Simulation summary

HSE gives orthorhombic SnZn2Zr2 in Cmmm, no. 65 a DOS near EF (about ±0.2 eV) of 0.396 states/eV per atom, a Voigt–Reuss–Hill shear modulus of 65.52 GPa, a modulus of elasticity (Hill average) of 163.9 GPa, a Poisson's ratio (Hill) of 0.251, a longitudinal wave speed cL in a polycrystal of 5.101 km/s and an isotropic aggregate VS of 2.940 km/s.
r²SCAN predicts that VAu2 on 6H-SiC(0001) has a specific interface energy γi of 1.14 J/m^2.
r2SCAN+rVV10 gives trigonal ZrNaRbCl6 in P-31c, no. 163 a m*_DOS (electrons) of 12 m_e, an effective density of states in the conduction band at 300 K of 1e+21 per cm³, an energy of the next conduction band above the lowest one of 0.00 eV, a mh of 26 m_e, a DOS effective mass m*_DOS (holes) of 27 m_e and an effective valence band density of states (300 K) of 3.5e+21 per cm³.
r2SCAN+U+rVV10 predicts that orthorhombic MnZn2Br6 in Ibam, no. 72 has a hole eff. mass (c direction) of 3.1 m_e, a b-axis hole mass mh,b of 4.7 m_e and a hole effective mass along a of 7.4 m_e.
r2SCAN+rVV10 gives the (01-15) surface of Zn2ScAlS5 in R3m a γ_surf of 0.59 J/m^2.
r2SCAN + spin-orbit coupling predicts that tetragonal Ag2BaSiSe4 in I-42m, no. 121 (remark: The undoped crystal's own electrons and holes change the coefficient by 10 μV/K or more up to 10¹⁸ per cm³ at 900 K, and the second set's often at heavier doping and lower temperature too. Those values hang on the gap, and on giving electrons and holes the same relaxation time. r2SCAN usually makes a gap too narrow. HSE06 gives these bands a gap of 1.21 eV) has a ratio of electrical conductivity to relaxation time at 600 K without doping of 0.0025 ×10¹⁸ per Ω m s and a ratio of electrical conductivity to relaxation time at 900 K without doping of 0.044 ×10¹⁸ per Ω m s.
r2SCAN+rVV10 predicts that SnBi3 in Pmmn has a bare intraband plasma frequency ħω_p of 6.33 eV, a minimum principal-axis bare plasma energy ħω_p,min of 3.94 eV, an energy of the lowest plasmon mode of 5.05 eV, a plasmonic FOM (−Re ε/Im ε) at 633 nm of 0.83, a total solar absorptance of an opaque surface of 21 % and a visible light transmission (VLT) through a 10 nm film of 13 %.
PET-MAD-S 1.6 (machine-learned potential) gives monoclinic Sr6STeSe4 in C2/m, no. 12 a lowest zone-centre optic mode frequency (negative when imaginary) of 80.25 cm-1.
r²SCAN predicts that the 151Eu Mössbauer resonance in orthorhombic EuKPO4 in Pnma, no. 62 has an isomer shift at Eu nuclei (EuF3 standard) of -14.8 mm/s, a quadrupole coupling eQV_zz at the Eu site of -13.56 mm/s, a principal EFG component Vzz at the Eu site of -10.8 ×10²¹ V/m² and an asymmetry parameter of the electric field gradient at Eu of 0.87.
r²SCAN gives tetragonal Co8Si in I4/mmm, no. 139 (remark: metallic, and in good metals electrons carry most of the heat) a K/G of 2.31, a longitudinal sound velocity of 6.14 km/s, a sound velocity vT (shear mode) of 3.22 km/s, a mean sound speed of 3.60 km/s, a Debye temp. of 485 K and a κph,min of 1.4 W/(m K).
r²SCAN gives AgCrSnS3 in Cmcm a b-axis hole mass mh,b of 0.58 m_e, a hole eff. mass (c direction) of 1.3 m_e and a hole effective mass along a of 2.0 m_e.
r2SCAN+U gives a neutral Ni monovacancy (v_Ni) in orthorhombic nickel orthovanadate (Ni3V2O8) in Cmce, no. 64 (site 4a at 0 0 0, Ni-rich) a change in total magnetization of -4 μ_B.
optB86b-vdW gives cubic ordered Hg0.25Mg0.75Se in P-43m, no. 215 a second-order elastic constant C44 of 21.41 GPa, a Poisson's ratio (Hill) of 0.360, a longitudinal wave speed cL in a polycrystal of 3.846 km/s, an isotropic aggregate VS of 1.797 km/s and an elastic-constant Debye temperature TD of 200.2 K.
r2SCAN shifted to the HSE06 gap predicts that ScOF in Fddd has a real part of the refractive index for E ∥ a at 589 nm of 1.79, a refractive index along the b axis at 589 nm of 1.84 and a refractive index nc at 589 nm of 1.85.
r²SCAN gives Ti3TaRu2 in P4/mmm a bare intraband plasma frequency ħω_p of 4.68 eV, a minimum principal-axis bare plasma energy ħω_p,min of 3.54 eV, an energy of the lowest plasmon mode of 11.32 eV, a total solar absorptance of an opaque surface of 41 %, a visible light transmission (VLT) through a 10 nm film of 14 % and a spectral width of the indefinite-permittivity range of 0.00 eV.
r²SCAN predicts that orthorhombic Mg4CN4 in Pnma, no. 62 has a carbon 2p occupation number per atom of 2.0, an occupied C 2p band centre relative to the VBM of -6.87 eV, a nitrogen 2p occupation number per atom of 4.6 and an occupied N 2p band centre relative to the VBM of -3.12 eV.